Compound, Symmetry, Theory, Result
monoclinic BaS2Se, C2/c, r2SCAN+rVV10, unit cell volume 443.8 Å³; number of atoms in the cell 16
φ-AgIn2, I4/mcm, PBEsol, cell volume 261.0 Å³; number of formula units Z 4
monoclinic O6Si2Ti, C2, rigid-ion Morse (force field), volume of the conventional unit cell (18 atoms) 258.4 Å³
monoclinic AsGa2In2NPSb, Pm, HSE06, unit-cell volume (Z = 1) 181.4 Å³
monoclinic PdPtSi4Zr4, C2/m, r2SCAN, conventional cell volume (Z = 2) 339.0 Å³
orthorhombic AsAu5, Amm2, r2SCAN, volume of the conventional unit cell (Z = 2) 214.1 Å³; volume per atom 17.84 Å³
Ru5Pt2Si2Ge2, P3m1, PET-OMat-S (machine-learned potential), volume of the conventional unit cell (Z = 1) 166.3 Å³; volume per atom 15.11 Å³
SnPtSe4, C2/m, optB88-vdW, cell volume 299.1 Å³; number of atoms in the cell 12; volume per atom 24.93 Å³
rhombohedral La2MnRu3, R-3m, PBEsol, "conventional cell volume (hexagonal axes, 18 atoms) 325.3 Å³; volume per atom 18.07 Å³"
rhombohedral Br3ISr2, R-3m, r2SCAN+rVV10, unit cell volume (hexagonal axes) 1395 Å³; number of formula units Z 6
monoclinic Cl4Te, C2/c, revPBE+D3, unit cell volume 2366 Å³; number of formula units Z 16; volume per atom 29.57 Å³
hexagonal AsNiY, P6_3/mmc, MACE-MPA-0 (machine-learned potential), cell volume 110.3 Å³; number of formula units Z 2
MgTe, Fm-3m, PET-OMat-S (machine-learned potential), conventional cell volume 213.1 Å³; number of formula units Z 4
trigonal AsCd2Se2Y, P-3m1, r2SCANh, unit cell volume 166.5 Å³; number of atoms in the cell 6; volume per atom 27.75 Å³
cubic GePtRh, F-43m, optB86b-vdW, volume of the unit cell 193.8 Å³; number of atoms in the cell 12
orthorhombic N3TaZn2, Cmc2_1, HSE06, cell volume 304.8 Å³; number of formula units Z 4
tetragonal Mo3NbW, I4mm, PET-MAD-S 1.6 (machine-learned potential), volume of the conventional unit cell (10 atoms) 162.5 Å³
trigonal MgS4Sc2, P-3m1, r2SCAN, volume of the unit cell 312.3 Å³; number of atoms in the cell 14
SrAl6, P4/mmm, PBEsol, cell volume V (Z = 1) 151.5 Å³
K3Ta2AsSe11, Cc, r2SCAN+rVV10, unit-cell volume (68 atoms) 1877 Å³
cubic SrF2, Fm-3m, PBE, unit cell volume 201.7 Å³; number of formula units Z 4; volume per atom 16.81 Å³
CuIn4, Ccce, PBEsol, unit-cell volume 448.3 Å³; number of formula units Z 4
rhombohedral O12Sc6Te, R-3, MACE-MPA-0+D3(BJ) (machine-learned potential), unit-cell volume (hexagonal axes) 656.0 Å³; number of formula units Z 3
monoclinic AlN3Sc2, C2/c, HSE06, cell volume V 248.7 Å³; number of formula units Z 4; volume per atom 10.36 Å³